Calculated properties

| crystal | space group | theory | remark | result | measured |
|---|---|---|---|---|---|
| PdVSe5 | Cmcm | r2SCAN+rVV10 | - | convex hull distance ΔE_hull 69 meV/atom; atomization energy per atom 3.71 eV atom⁻¹; D(EF) 0.24 per eV per atom; γ_band 3.92 mJ/(mol K²); density ρ 6.18 g/cc | - |
| Na3MnZr2Se6 | C2/m | r2SCAN | - | convex hull distance ΔE_hull 15 meV/atom; atomization energy per atom 4.18 eV atom⁻¹; D(EF) 0.30 per eV per atom; γ_band 8.4 mJ/(mol K²); density ρ 4.73 g/cc | - |
| CoIrSn₄ | P4/mmm, No. 123 | r2SCAN | - | convex hull distance ΔE_hull 41 meV/atom; atomization energy per atom 4.26 eV atom⁻¹; D(EF) 0.40 per eV per atom; γ_band 5.70 mJ/(mol K²); density ρ 9.83 g/cc; formation energy with SOC -0.099 eV atom⁻¹ | - |
| SrAg8In3 | R3m | r2SCAN | - | convex hull distance ΔE_hull 90 meV/atom; atomization energy per atom 2.75 eV atom⁻¹; D(EF) 0.48 per eV per atom; γ_band 13.6 mJ/(mol K²); density ρ 8.60 g/cc | - |
| LaYRu4P4 | P4/mmm | r2SCAN | - | convex hull distance ΔE_hull 0.0 meV/atom; atomization energy per atom 5.82 eV atom⁻¹; D(EF) 0.37 per eV per atom; γ_band 8.7 mJ/(mol K²); density ρ 7.52 g/cc | - |
| Nb₂AlC MAX phase | P6₃/mmc, No. 194 | PBEsol+DMFT | - | Sommerfeld parameter γ 4.412 mJ/(mol K²) | Sommerfeld coefficient 6 mJ/(mol K²) (MAX phase, low-temperature heat capacity) |
| B1 CaSe | - | r2SCAN+rVV10 | - | vibrational entropy at 50 K 6.0 J/(mol K); vibrational entropy at 100 K 22.6 J/(mol K); vibrational entropy at 200 K 50.2 J/(mol K); vibrational entropy at 298 K 68.6 J/(mol K); vibrational entropy at 600 K 102.6 J/(mol K); vibrational entropy at 1000 K 127.8 J/(mol K) | standard entropy 67 J/(mol K) (B1, 298.15 K) |
| HoRe₂ | P6₃/mmc, No. 194 | r2SCAN | 4f levels left out | convex hull distance ΔE_hull 0.0 meV/atom; D(EF) 0.71 per eV per atom; γ_band 4.98 mJ/(mol K²); density ρ 16.22 g/cc; formation energy with SOC -0.304 eV atom⁻¹ | - |
| Ba₂GeSe₄ | P2₁/m, No. 11 | r2SCAN+rVV10 | - | constant-volume heat capacity at 50 K 86.1 J/(mol K); constant-volume heat capacity at 100 K 133.0 J/(mol K); constant-volume heat capacity at 200 K 160.3 J/(mol K); constant-volume heat capacity at 298 K 168.0 J/(mol K); constant-volume heat capacity at 600 K 172.9 J/(mol K); constant-volume heat capacity at 1000 K 174.3 J/(mol K) | - |
| TaNbZn₂ | P4mm, No. 99 | PBEsol+DMFT | - | Sommerfeld parameter γ 10.104 mJ/(mol K²) | - |
| Sc₃ZnO | Pm-3m, No. 221 | r2SCAN, harmonic | - | band-edge frequency ratio f_upper/f_lower of the first phononic bandgap calculated with r2SCAN (1 if no gap exists) 1.15; E_ZPE (r2SCAN) 45.0 meV/atom; r2SCAN phonon entropy Sph(298 K) 131.5 J/(mol K) | - |
| YCuS₂ | P2₁2₁2₁, No. 19 | r2SCAN | - | density ρ at T = 300 K 4.42 g/cc; static-lattice bulk modulus 79 GPa; 0 K bulk modulus 78 GPa; 300 K bulk modulus 74 GPa; Cp(300 K) 95.2 J/(mol K); mass-specific heat capacity at 300 K 0.439 J/g·K | - |